First-principles data

[r²SCANh] CsXeF₂(BF₄) (space group P3m1): unit cell volume = 275.7 Å³, number of formula units Z = 1
[HSE06+D3] wolframite-type FeWO₄ (remark: D3 may have made this false): unit cell volume = 131.6 Å³, number of atoms in the cell = 12
[BEEF-vdW] Ta6MoW4Cu (space group Imm2): unit cell volume = 405.0 Å³, number of formula units Z = 2
[PBE+D3(BJ)] Sr₂SnBiP₂ (space group P4mm): unit cell volume (6 atoms) = 175.1 Å³
[DFT-r2SCAN] UPd2Sn3 (space group P6/mmm) (remark: not the ground state): unit cell volume = 134.3 Å³, number of atoms in the cell = 6
[r²SCAN+rVV10] NaScSbBr₇ (space group P-1): unit cell volume = 644.6 Å³, number of atoms in the cell = 20, volume per atom = 32.23 Å³
[optB88-vdW] MgHgSeTe (space group Cm): unit cell volume = 252.2 Å³, number of formula units Z = 2
[DFT-r2SCAN] ErNb₃C₄ (space group R-3m): unit cell volume (hexagonal axes, 24 atoms) = 289.4 Å³
[r²SCAN+rVV10] PbAlI₅ (space group I-4): unit cell volume (14 atoms) = 579.5 Å³
[PET-OMat-S (machine-learned potential)] In₄GaSb₃As₂ (space group Cm): unit cell volume = 646.3 Å³, number of atoms in the cell = 20
[DFT-HSE06] RbScO2 (space group R-3m): unit cell volume (hexagonal axes) = 175.7 Å³, number of atoms in the cell = 12, volume per atom = 14.64 Å³
[WC] La₂CuSiAl₆ (space group P4mm): unit cell volume (10 atoms) = 195.0 Å³, volume per atom = 19.50 Å³
[DFT-PBEsol] Ru₂PtAgAl (space group I4mm): unit cell volume (Z = 2) = 143.2 Å³
[DFT-PBEsol] Li₈Te₃O (space group Pm-3m): unit cell volume (Z = 1) = 217.5 Å³
[SG4] ZrTiAg₂In₂ (space group P-4m2): unit cell volume = 127.4 Å³, number of formula units Z = 1, volume per atom = 21.23 Å³
[DFT-PBEsol] Cu₂Sc₂S₃Se (space group C2): unit cell volume = 334.5 Å³, number of formula units Z = 2